DFT results

r2SCAN predicts that O6PaRb6 (R-3, no. 148) has a mean spins with what they induce (O) of 0.17 μB.

r²SCAN+U+rVV10 predicts that Br6Ti2Tl (C2/m, no. 12) has a mean spins with what they induce (Ti) of 1.5 μB.

r²SCAN+U predicts that Li2NiO8W2 (P-1, no. 2) (remark: Some of its fitted couplings may be false, so none of these values can be relied on) has a mean spins with what they induce (Ni) of 2 μB.

r²SCAN+U predicts that CaFeF5 (P21/c) has a mean spins with what they induce (Fe) of 5 μB.

r²SCAN+U gives F8MoNaSn2 (P-1, no. 2) a mean spins with what they induce (Mo) of 3 μB.

r2SCAN predicts that PdAuF6 (P21/c) has a mean spins with what they induce (Au) of 1 μB.

r²SCAN+U gives BiMnO5P (P-1, no. 2) a mean spins with what they induce (Mn) of 5 μB.

r²SCAN+U+rVV10 predicts that Al2Br2Cl6Mn (C2/m, no. 12) has a mean spins with what they induce (Mn) of 5 μB.

r2SCAN gives Ba4Bi3FeO12 (Im-3m, no. 229) a mean spins with what they induce (Fe) of 4.02 μB.

r2SCAN gives V3AuN (Pm-3m) a mean spins with what they induce (V) of 1.46 μB.

r²SCAN+U gives CaCoF6 (R-3) a mean spins with what they induce (Co) of 1 μB.

r2SCAN predicts that MgNiRhO4 (Imma) has a mean spins with what they induce (Ni) of 1.52 μB and a mean spins with what they induce (Rh) of 0.52 μB.